{"formula": "Ag2HgSiS3Se", "sg": "#8", "xc": "r2SCAN", "hole effective mass (harmonic mean over directions) [mₑ]": 0.959, "G_Hill [GPa]": 15.63, "Hill-averaged Young's modulus [GPa]": 42.69, "Hill-averaged Poisson ratio": 0.366, "longitudinal sound velocity vl (polycrystalline) [km/s]": 3.644}
{"formula": "IrPTe", "sg": "#14", "xc": "r2SCAN", "hole effective mass (harmonic mean over directions) [mₑ]": 0.344, "G_Hill [GPa]": 97.89, "Hill-averaged Young's modulus [GPa]": 242.5, "Hill-averaged Poisson ratio": 0.239, "longitudinal sound velocity vl (polycrystalline) [km/s]": 5.329}
{"formula": "Rb2BaCd2S4", "sg": "#12", "xc": "HSE06", "remark": "doubtful", "hole effective mass (harmonic mean over directions) [mₑ]": 1.319}
{"formula": "ordered Cu2HgSi0.5Ge0.5S4", "sg": "#6", "xc": "r²SCAN+rVV10", "hole effective mass (harmonic mean over directions) [mₑ]": 0.448}